C10H12N2O4 (P-1) was studied in r2SCAN+D3(BJ)-ATM, where its conventional cell volume (Z = 1) equals 242.3 Å³.
Within r2SCAN+rVV10, KBOS (Ima2) is found to have a volume of the conventional unit cell of 330.1 Å³, a number of atoms in the cell of 16 and a volume per atom of 20.63 Å³.
Within PET-MAD-S 1.6 (machine-learned potential), Sn2C3 (R3m) is found to have a unit cell volume (hexagonal axes, 30 atoms) of 431.1 Å³ and a volume per atom of 14.37 Å³.
Within r2SCAN+D3(BJ), FrKCl2 (R-3m) is found to have a cell volume V (hexagonal axes) of 443.2 Å³ and a number of formula units Z of 3.
γ-GaSe (R3m) was studied in rVV10, where its volume of the conventional unit cell (hexagonal axes) equals 307.5 Å³ and its number of formula units Z equals 6.
Within PET-OMat-S (machine-learned potential), In6AlSb5As2 (R3m) is found to have a cell volume V (hexagonal axes) of 1410 Å³ and a number of atoms in the cell of 42.
Within DFT (LDA), ZrZnSnAl (Pmmm) is found to have a unit cell volume (Z = 1) of 70.92 Å³.
PdRu (P-3m1) was studied in DFT-r2SCAN, where its unit cell volume equals 113.6 Å³ and its number of atoms in the cell equals 8.
Within DFT-PBEsol, AlBP2 (P-4m2) is found to have a unit cell volume of 62.82 Å³ and a number of formula units Z of 1.
In5SnSb3Te (P1) was studied in optB86b-vdW, where its volume of the unit cell (Z = 1) equals 359.9 Å³ and its volume per atom equals 35.99 Å³.
Zr6IrBi2 (P-62m) was studied in DFT-r2SCAN, where its unit cell volume (9 atoms) equals 203.7 Å³.
Within DFT-r2SCAN, YReFe (Imma) is found to have a unit cell volume of 213.7 Å³ and a number of formula units Z of 4.
Cs2NaLaH6 (Fm-3m) was studied in DFT-PBE, where its unit cell volume (40 atoms) equals 877.6 Å³.
LiPt2Au9 (P-3m1) was studied in MACE-MPA-0 (machine-learned potential), where its cell volume V (12 atoms) equals 207.9 Å³.
Within RPBE, MgAl (R-3m) is found to have a cell volume (hexagonal axes) of 119.7 Å³ and a number of atoms in the cell of 6.
Within DFT-r2SCAN, Rh2CrSn (I4/mmm) is found to have a unit cell volume (Z = 2) of 121.1 Å³.